Computed values

* CaRhGa4 (Cmcm): r2SCAN density of states at the Fermi level 0.37 per eV per atom
* LiSrP (P6_3/mmc), 300 K: r2SCAN phonon thermal conductivity along the a axis 3.6 W m-1 K-1, phonon thermal conductivity along b 3.6 W m-1 K-1, c-axis lattice thermal conductivity 3.4 W m-1 K-1
* Sc2HfZn5 (I4/mmm): r2SCAN unscreened Drude ħω_p 2.92 eV, lowest volume plasmon energy E_p 13.71 eV, solar absorptance at zero transmittance 44 %, T_lum (film thickness 10 nm) 23 %, spectral width of the indefinite-permittivity range 0.00 eV, mean ε2 over 800–2500 nm (interband only, no Drude term) 38
* 4H-tin diselenide: r²SCAN + spin-orbit coupling (remark: The undoped crystal's own electrons and holes change the coefficient by 10 μV/K or more up to 10¹⁸ per cm³ at 600 K and up to 10¹⁹ at 900 K, and the second set's often at heavier doping and lower temperature too. Those values, of which some even have their sign reversed, hang on the gap, and on giving electrons and holes the same relaxation time. r2SCAN usually makes a gap too narrow. HSE06 gives these bands a gap of 1.03 eV) intrinsic S_aa(600 K) -510 μV/K, intrinsic S_aa(900 K) -365 μV/K, intrinsic S_cc(600 K) -268 μV/K